Calculations on α-magnesium orthosilicate with GGA-PBE yield a unit cell volume (28 atoms) of 298.4 Å³ and a volume per atom of 10.66 Å³. With GGA-PBE, we obtain for Zn2SeTe [P3m1] a unit cell volume of 106.1 Å³ and a number of formula units Z of 1. Calculations on cuprous bromide (CuBr) [Pa-3] with GGA-PBEsol yield a unit cell volume of 311.0 Å³ and a number of atoms in the cell of 16. With GGA-PBEsol, we obtain for La4Se3SCl4 [Pm] a unit-cell volume of 287.2 Å³ and a number of atoms in the cell of 12.